Computed values

At the r2SCAN meta-GGA level, RuTa2Ti (I4/mmm) shows a mean Bader charge (Ti) of 1.26 e, a mean Bader charge (Ta) of 0.06 e and a mean Bader charge (Ru) of -1.38 e.
According to r2SCAN meta-GGA, Cr4RhPd (F-43m) has a mean Bader charge (Cr) of 0.38 e, a mean Bader charge (Rh) of -0.79 e and a mean Bader charge (Pd) of -0.73 e.
According to r2SCAN meta-GGA, ErCu2Ge2 (I4/mmm) has a mean Bader charge (Er) of 1.64 e, a mean Bader charge (Cu) of -0.15 e and a mean Bader charge (Ge) of -0.67 e.
At the r2SCAN meta-GGA level, V6CoPt (Pm-3) shows a mean Bader charge (V) of 0.64 e, a mean Bader charge (Co) of -1.47 e and a mean Bader charge (Pt) of -2.35 e.
At the r²SCAN+rVV10 level, MgI2 (R-3m) shows a mean Bader charge (Mg) of 1.68 e and a mean Bader charge (I) of -0.84 e.
At the r2SCAN meta-GGA level, KH2F3 (C2/c) shows a mean Bader charge (K) of 0.91 e, a mean Bader charge (H) of 0.74 e and a mean Bader charge (F) of -0.80 e.
At the r2SCAN meta-GGA level, CoEuOS (P6_3mc) shows a mean Bader charge (Eu) of 1.68 e, a mean Bader charge (Co) of 0.88 e, a mean Bader charge (O) of -1.34 e and a mean Bader charge (S) of -1.21 e.
According to r2SCAN meta-GGA, CsCl-type TlSm has a mean Bader charge (Sm) of 1.27 e and a mean Bader charge (Tl) of -1.27 e.
According to r²SCAN+rVV10, Bi2Pb2RbCs (Imm2) has a mean Bader charge (Cs) of 0.68 e, a mean Bader charge (Rb) of 0.74 e, a mean Bader charge (Pb) of -0.21 e and a mean Bader charge (Bi) of -0.51 e.
According to r2SCAN meta-GGA, SnInAgY (Pmmm) has a mean Bader charge (Y) of 1.53 e, a mean Bader charge (Ag) of -0.55 e, a mean Bader charge (In) of -0.25 e and a mean Bader charge (Sn) of -0.73 e.
According to r²SCAN+rVV10, CsH2TeCl8 (P-1) has a mean Bader charge (Cs) of 0.89 e, a mean Bader charge (H) of 0.36 e, a mean Bader charge (Te) of 2.03 e and a mean Bader charge (Cl) of -0.45 e.
At the r2SCAN meta-GGA level, HgCu2GeSe2S2 (C2) shows a mean Bader charge (Cu) of 0.49 e, a mean Bader charge (Hg) of 0.50 e, a mean Bader charge (Ge) of 1.15 e, a mean Bader charge (Se) of -0.56 e and a mean Bader charge (S) of -0.76 e.
At the r2SCAN meta-GGA level, InRh8Ca3 (R3m) shows a mean Bader charge (Ca) of 1.34 e, a mean Bader charge (Rh) of -0.58 e and a mean Bader charge (In) of 0.62 e.
According to r2SCAN meta-GGA, In2AgCu2MgY3 (Amm2) has a mean Bader charge (Y) of 1.59 e, a mean Bader charge (Mg) of 1.33 e, a mean Bader charge (Cu) of -1.65 e, a mean Bader charge (Ag) of -1.56 e and a mean Bader charge (In) of -0.61 e.
At the r2SCAN meta-GGA level, LaNi2Si2N (I4/mmm) shows a mean Bader charge (La) of 1.68 e, a mean Bader charge (Ni) of -0.57 e, a mean Bader charge (Si) of 0.89 e and a mean Bader charge (N) of -2.31 e.
At the r²SCAN+rVV10 level, C10H9Mo2N3O8 (P-1) shows a mean Bader charge (Mo) of 2.79 e, a mean Bader charge (C) of 0.40 e, a mean Bader charge (O) of -1.04 e, a mean Bader charge (N) of -0.95 e and a mean Bader charge (H) of 0.17 e.